DFT results

Task: estimate the r2SCAN+rVV10 result for RbAuUTeSe2 [Cmcm].
Answer: magnitude of the spin contribution to the uranium magnetic moment in the presence of SOC 1.92 μB

Task: estimate the r2SCAN result for KBaAmO4 [I4mm].
Answer: Am 5f electron count per atom (filled states) 5.8, occupied Am 5f band centre relative to the VBM -1.32 eV, O 2p electron count per atom (filled states) 4.8 and occupied O 2p band centre relative to the VBM -2.39 eV

Q: What does r2SCAN give for an In(Ca) center in CaGeSr [P4/nmm] (1 in 8)?
A: The energy of substitution is 0.6 eV.

Task: estimate the r2SCAN+rVV10 result for C12H14MnN4O14 [P-1].
Answer: magnetization M 0.1 μB per atom

Q: What does HSE06 give for a nearest-neighbor Cu(i)–Hf(Si) pair in alpha-quartz O2Si [P3221] (remark: the host may rearrange around Hf_Si–Cu_i(-1); the host may rearrange around Cu_i(-1))?
A: The pair binding energy (energy cost of separating the pair) for Hf(Si)^{0} + Cu(i)^{-1} ⇌ (Hf(Si)-Cu(i))^{-1} is 1.00 eV.

Task: estimate the r2SCAN result for the (001) surface plane of B2F10HPr [P21/m] (terminated by half a plane of F, with F beneath).
Answer: F surface-atom displacement along the outward normal, referenced to the slab center 0.62 angstrom

Q: What does r2SCAN give for Co2P2Sc [P4/nmm]?
A: The unscreened Drude plasma energy is 4.24 eV, the lowest of the three principal unscreened plasma energies is 3.16 eV, the lowest plasmon excitation energy is 20.68 eV, the solar absorptance at zero transmittance is 48 %, the T_vis of a 10 nm film is 25 % and the spectral width of the hyperbolic regime is 0.00 eV.

Q: What does WC give for ordered MgSe0.5Te0.5 [I-42d]?
A: The calculated VBM–CBM gap is 2.2 eV.

Task: estimate the r2SCAN result for Ir6Mg5Ti [Immm].
Answer: atomic volume 15 Å³ per atom

Q: What does r2SCAN give for I6MoO18Rb2 [R-3]?
A: The magnitude of e²qQ/h at the Mo site is 7.70 MHz, the highest-frequency Mo NQR line is 2.31 MHz, the principal EFG component Vzz at the I site is -54.2 ×10²¹ V/m², the (Vxx − Vyy)/Vzz at the I site is 0.31, the magnitude of e²qQ/h at the I site is 902 MHz and the highest-frequency I NQR line is 266 MHz.

Task: estimate the HSE06+D3(BJ) result for AsP2S6 [P-31m].
Answer: calculated VBM–CBM gap 0.0 eV

Task: estimate the r2SCAN result for BiO8PaY2 [P2/m].
Answer: principal EFG component Vzz at the Y site 4.99 ×10²¹ V/m², (Vxx − Vyy)/Vzz at the Y site 0.35, principal EFG component Vzz at the Bi site 49.4 ×10²¹ V/m², (Vxx − Vyy)/Vzz at the Bi site 0.87, magnitude of e²qQ/h at the Bi site 504 MHz and highest-frequency Bi NQR line 78.7 MHz

Q: What does r2SCAN give for the (11-20) surface plane of K6O2Se [P-31m] (13.8 Å film)?
A: The calculated VBM–CBM gap is 1.1 eV.

Task: estimate the r2SCAN result for FeS [P321].
Answer: magnetization M 0.0 μB per atom

Task: estimate the r2SCAN result for Be22Mo [Fd-3m].
Answer: unscreened Drude plasma energy 3.81 eV, solar absorptance at zero transmittance 43 %, T_vis of a 10 nm film 18 % and mean imaginary dielectric constant ε₂ due to interband transitions at wavelengths of 800 to 2500 nm 31

Q: What does evGW0@r2SCAN give for AuCNO [Pm]?
A: The calculated direct band gap is 1.504 eV and the median optical transition energy E_med is 4.704 eV.

Task: estimate the r2SCAN result for AlGa2La8 [C2/m].
Answer: Ga 4p electron count per atom (filled states) 2.1, DOS-weighted average of E − EF over occupied Ga 4p states -1.30 eV, Al 3p electron count per atom (filled states) 2.1 and DOS-weighted average of E − EF over occupied Al 3p states -1.30 eV

Task: estimate the PBEsol result for Ca2SSe2Zn [Cmc21].
Answer: atomic volume 27 Å³ per atom

Task: estimate the r2SCAN result for Ti2Pt9Al [P4/mmm].
Answer: Ti 3d electron count per atom (filled states) 2.7, DOS-weighted average of E − EF over occupied Ti 3d states -3.26 eV, Pt 5d electron count per atom (filled states) 8.9, DOS-weighted average of E − EF over occupied Pt 5d states -3.88 eV, Al 3p electron count per atom (filled states) 2.1 and DOS-weighted average of E − EF over occupied Al 3p states -5.13 eV

Task: estimate the r2SCAN+rVV10 result for melt-quenched amorphous Sn-In-Al-O (cation ratio Sn:In:Al = 53:31:16) (remark: a learned potential made the glass).
Answer: ρ 6.237 g/cm^3, Young's modulus 121.958 GPa, average cation coordination number 5.588, average bond length 2.060 angstrom and formation energy -1.966 eV atom⁻¹

Q: What does r2SCAN give for HgO3Ti [C2/m]?
A: The mass density is 7.44 g/cm^3 and the cohesive energy is 4.88 eV atom⁻¹.

Task: estimate the HSE06 result for Na4Se3S [P3m1].
Answer: calculated VBM–CBM gap 1.6 eV

Task: estimate the r2SCAN result for WSi2 [Fddd].
Answer: magnetization M 0.0 μB per atom

Q: What does PBEsol give for FeRuCuAl3 [I4/mmm]?
A: The calculated VBM–CBM gap is 0.0 eV.

Q: What does r2SCAN give for Sc2ZrCo2 [C2/c]?
A: The highest spin moment in any atom-centred sphere is 0.56 μB, the mean spin-splitting energy over the uppermost 1 eV of the occupied bands is 0.066 eV, the average spin splitting within 1 eV above the conduction band minimum is 0.054 eV, the maximum current spin polarization is 11 % and the altermagnetic stabilisation energy, min E_other − min EAM is 0.7 meV per magnetic atom.

Task: estimate the r2SCAN result for the (11-20) surface plane of Ag6F12V [R-3] (Ag-terminated, with F and AgF beneath).
Answer: direction-averaged surface stress (tensile positive) -0.1 N/m

Task: estimate the r2SCAN + SOC result for Ni2CoGa [I4/mmm].
Answer: spin magnetisation 0.57 T

Task: estimate the r2SCAN+rVV10 result for Sr2CeThAs4 [P2/m].
Answer: C46 15.7 GPa

Q: What does r2SCAN give for Hf2Ga [I4/mcm]?
A: The plasma frequency ωp is 4.2 eV, the RMS Fermi speed is 0.38 ×10⁶ m/s, the total density of states at EF (spin up + spin down) is 0.89 per eV per atom, the Eliashberg coupling constant λ is 0.55, the transport e-ph coupling strength (λtr) is 0.59 and the phonon energy ħω where cumulative λtr(ω) reaches λtr/2 is 12 meV.

Q: What does r2SCAN+rVV10 give for Cu2Te [C2/m]?
A: The magnetization M is 0.0 μB per atom.

Q: What does r2SCAN give for In2Te5 [I4/m]?
A: The elastic tensor component C33 is 54.34 GPa, the elastic tensor component C44 is 11.50 GPa, the Γ-point frequency of the computational cell's topmost phonon branch is 191.3 cm⁻¹, the Poisson's ratio νH in the Hill approximation is 0.171, the longitudinal sound speed in the polycrystalline material is 2.496 km s⁻¹ and the polycrystalline transverse sound velocity is 1.572 km s⁻¹.

Task: estimate the HSE06 + SOC result for AlP/Al0.8125Ga0.1875P on GaP0.875Sb0.125(110).
Answer: ΔEc (Al0.8125Ga0.1875P relative to AlP) 0.109 eV, ΔEv (AlP relative to Al0.8125Ga0.1875P) -0.113 eV, calculated bandgap of AlP 2.195 eV and calculated bandgap of Al0.8125Ga0.1875P 2.191 eV